DFT results

| compound | space group | method | volume of the conventional unit cell (hexagonal axes, Z = 3) [Å³] |
|---|---|---|---|
| alpha-GaLiO2 | R-3m, No. 166 | MACE-MPA-0+D3(BJ) (machine-learned potential) | 105.5 |